DFT results

[r2SCAN] Cs2Mo3O10 (C2/c): lattice vibrational entropy at 50 K = 75 J/(mol K), lattice vibrational entropy at 100 K = 164 J/(mol K), lattice vibrational entropy at 200 K = 303 J/(mol K), lattice vibrational entropy at 298 K = 408 J/(mol K), lattice vibrational entropy at 600 K = 628 J/(mol K), lattice vibrational entropy at 1000 K = 808 J/(mol K)
[r2SCAN] cubic HfZrFe4 intermetallic (F-43m): E above hull = 3 meV per atom, cohesive energy of the solid = 5.34 eV atom⁻¹, DOS at the Fermi level = 0.55 per eV per atom, unrenormalised electronic heat capacity coefficient = 7.74 mJ/(mol K²), ρ_calc = 9.29 g/cm^3, formation enthalpy with spin-orbit coupling = -0.228 eV atom⁻¹
[r2SCAN] tetragonal BaSr2CaAg intermetallic (P4/mmm): E above hull = 45 meV per atom, cohesive energy of the solid = 2.21 eV atom⁻¹, DOS at the Fermi level = 0.76 per eV per atom, unrenormalised electronic heat capacity coefficient = 9.00 mJ/(mol K²), ρ_calc = 3.17 g/cm^3
[r2SCAN] monoclinic Sc2HfZr6 intermetallic (C2/m): cohesive energy of the solid = 5.36 eV atom⁻¹, DOS at the Fermi level = 1.07 per eV per atom, unrenormalised electronic heat capacity coefficient = 22.59 mJ/(mol K²), ρ_calc = 6.40 g/cm^3, formation enthalpy with spin-orbit coupling = 0.037 eV atom⁻¹
[r2SCAN] orthorhombic Nb7B6C3 (Cmmm): lattice vibrational entropy at 50 K = 6 J/(mol K), lattice vibrational entropy at 100 K = 43 J/(mol K), lattice vibrational entropy at 200 K = 144 J/(mol K), lattice vibrational entropy at 298 K = 240 J/(mol K), lattice vibrational entropy at 600 K = 467 J/(mol K), lattice vibrational entropy at 1000 K = 658 J/(mol K)
[PBEsol+DMFT] tetragonal lead niobium oxide (Pb2NbO4) (I4/mmm): linear specific heat coefficient γ = 9.191 mJ/(mol K²)
[r2SCAN] monoclinic SrLa2Ni4Ga2 intermetallic (C2/m): E above hull = 32 meV per atom, cohesive energy of the solid = 4.19 eV atom⁻¹, DOS at the Fermi level = 0.61 per eV per atom, unrenormalised electronic heat capacity coefficient = 12.87 mJ/(mol K²), ρ_calc = 6.87 g/cm^3
[PBEsol+DMFT] tetragonal CuCo2Ni intermetallic (I-4m2): linear specific heat coefficient γ = 104.60 mJ/(mol K²)
[r2SCAN] rhombohedral Li3Pt2In3 intermetallic (R3m): E above hull = 0.0 meV per atom, cohesive energy of the solid = 3.55 eV atom⁻¹, DOS at the Fermi level = 0.30 per eV per atom, unrenormalised electronic heat capacity coefficient = 5.76 mJ/(mol K²), ρ_calc = 9.34 g/cm^3, formation enthalpy with spin-orbit coupling = -0.624 eV atom⁻¹
[r2SCAN] tetragonal Hf3PdZn2 intermetallic (P4mm): E above hull = 19 meV per atom, cohesive energy of the solid = 4.74 eV atom⁻¹, DOS at the Fermi level = 0.51 per eV per atom, unrenormalised electronic heat capacity coefficient = 7.26 mJ/(mol K²), ρ_calc = 11.87 g/cm^3, formation enthalpy with spin-orbit coupling = -0.384 eV atom⁻¹
[r2SCAN+rVV10] tetragonal silver indium aluminum telluride (Ag2InAlTe4) (I-4): CV,m at 50 K = 97.6 J/(mol K), CV,m at 100 K = 151.2 J/(mol K), CV,m at 200 K = 183.2 J/(mol K), CV,m at 298 K = 191.2 J/(mol K), CV,m at 600 K = 197.6 J/(mol K), CV,m at 1000 K = 198.4 J/(mol K)
[PBEsol+DMFT] rhombohedral Au2PdSn intermetallic (R3m): linear specific heat coefficient γ = 3.656 mJ/(mol K²)
[PBEsol+DMFT] tetragonal hafnium manganese arsenide (HfMn2As2) (I4/mmm), under biaxial strain of +1% in the (110) plane, other dimensions fixed: linear specific heat coefficient γ = 14.525 mJ/(mol K²)
[PBEsol+DMFT] cubic TaTi intermetallic (Pm-3m), 1:1 superlattice: linear specific heat coefficient γ = 12.066 mJ/(mol K²)
[PBEsol+DMFT] tetragonal Pt4Pd6LiAu intermetallic (I4/mmm): linear specific heat coefficient γ = 40.36 mJ/(mol K²)
[PBEsol+DMFT] Co5Pd2 (C2/m): linear specific heat coefficient γ = 178.29 mJ/(mol K²)